| Formula | Symmetry | Theory | DMFT optical conductivity integrated up to 0.5 eV, normalized to the band-structure value [%] | DMFT luminous transmittance of a 10 nm thick film [%] | Fraction of incident solar energy absorbed by the flat metal surface in DMFT [%] | DMFT absorption coefficient at 633 nm [per μm] | DMFT-calculated reflectivity R at λ = 633 nm [%] | Paramagnetic gap from the DMFT optics calculation [eV] |
|---|---|---|---|---|---|---|---|---|
| monoclinic Ti2N2F | C2/c | r2SCAN+DMFT at 600 K with no U on the anions | 86 | 65 | 72 | 18.7 | 23 | 0.0 |